DFT results

Co1 O6 Ru1 Sr1 (P-31m, trigonal)
functional: MACE-MPA-0 (machine-learned potential)
unit cell volume (18 atoms): 242.9 Å³

Hf2TiN2 (C2/m)
functional: r2SCAN
unit-cell volume: 260.4 Å³
number of formula units Z: 4

F6 Fe1 Zr1 (P-1, triclinic)
functional: r2SCAN+U
unit cell volume (Z = 1): 124.5 Å³

HfZrN2 (P4/mmm)
functional: LDA
cell volume: 45.48 Å³
number of formula units Z: 1
volume per atom: 11.37 Å³

layered LiCoO2 (R-3m)
functional: LDA
unit cell volume (hexagonal axes): 92.66 Å³
number of formula units Z: 3

Ti2VIr (P4/mmm)
functional: r2SCAN
unit cell volume: 60.12 Å³
number of formula units Z: 1

Ba1 Hf1 Sb2 (I4/mmm, tetragonal)
functional: PBE
unit cell volume (Z = 4): 528.0 Å³

TmFeO3 (Pnma)
functional: HSE06
unit cell volume (20 atoms): 218.2 Å³

Ag1 As1 Sr1 (P6₃/mmc, hexagonal)
functional: r2SCAN
unit cell volume (6 atoms): 149.7 Å³
volume per atom: 24.95 Å³

Al1 Bi1 Ga2 P2 (I-4m2, tetragonal)
functional: PET-OMAD-S (machine-learned potential)
cell volume V (12 atoms): 282.3 Å³

F6 In1 Nb1 (P4₂/mcm, tetragonal)
functional: r2SCAN+rVV10
unit cell volume: 277.8 Å³
number of formula units Z: 2
volume per atom: 17.36 Å³

Al1 Ga5 N4 Sb2 (P3m1, trigonal)
functional: HSE06
unit-cell volume (12 atoms): 194.7 Å³

C3 Ga1 Sb1 Ti4 (R3m, rhombohedral)
functional: r2SCAN
unit-cell volume (hexagonal axes): 359.6 Å³
number of formula units Z: 3

Ge3 Sb2 Se1 Te5 (R3m, rhombohedral)
functional: r2SCAN+rVV10
volume of the conventional unit cell (hexagonal axes, 33 atoms): 947.8 Å³

IrO2 (Pa-3)
functional: PW91
unit cell volume (12 atoms): 119.2 Å³
volume per atom: 9.936 Å³

K2 Na1 O8 Rb1 Ru2 (P2₁/c, monoclinic)
functional: r2SCAN
unit cell volume: 860.2 Å³
number of atoms in the cell: 56

PdPt4Ni3 (I4/mmm)
functional: BEEF-vdW
cell volume V: 227.7 Å³
number of atoms in the cell: 16
volume per atom: 14.23 Å³

Hf1 Ni1 Rh2 (P4/mmm, tetragonal)
functional: MACE-MPA-0 (machine-learned potential)
cell volume V (Z = 1): 58.65 Å³

H6 Na2 Rb1 Rh1 (P-3m1, trigonal)
functional: r2SCAN
volume of the conventional unit cell: 169.6 Å³
number of formula units Z: 1
volume per atom: 16.96 Å³

Cs3 Na2 Rb1 Sb2 (P3m1, trigonal)
functional: SG4
cell volume: 347.1 Å³
number of atoms in the cell: 8

Co2 Hf2 Pt1 (P4/mbm, tetragonal)
functional: PET-OMat-S (machine-learned potential)
unit cell volume (10 atoms): 154.9 Å³
volume per atom: 15.49 Å³

FrAg2CuSe2 (C2/m)
functional: GAM
unit cell volume: 441.6 Å³
number of atoms in the cell: 12

As4 Be1 Ge2 Hg1 (I-42m, tetragonal)
functional: WC
cell volume V (16 atoms): 356.8 Å³
volume per atom: 22.30 Å³

Zr2NbWC4 (C2/m)
functional: r2SCAN
conventional cell volume: 188.5 Å³
number of atoms in the cell: 16

Mn4Pd (I4/mmm)
functional: PBEsol
remark: not the ground state
unit cell volume: 113.7 Å³
number of formula units Z: 2
volume per atom: 11.37 Å³

Al1 As1 In3 P1 Sb2 (Cm, monoclinic)
functional: MACE-MPA-0 (machine-learned potential)
unit cell volume: 482.6 Å³
number of formula units Z: 2

Li1 P1 Zn1 (P4/nmm, tetragonal)
functional: r2SCAN
conventional cell volume (Z = 2): 96.96 Å³

Si
functional: PBEsol
volume of the unit cell (8 atoms): 160.6 Å³
volume per atom: 20.07 Å³

Cl2 Hf1 O5 (C222₁, orthorhombic)
functional: r2SCAN
unit cell volume (32 atoms): 567.4 Å³

Nb1 O1 (Pm-3m, cubic)
functional: LDA
unit cell volume (6 atoms): 72.23 Å³

NbRhAl2 (P4/mmm)
functional: r2SCAN
unit cell volume (Z = 1): 59.64 Å³

AgSn2Te3 (Immm)
functional: rMS-RPBEl
unit-cell volume: 345.5 Å³
number of formula units Z: 2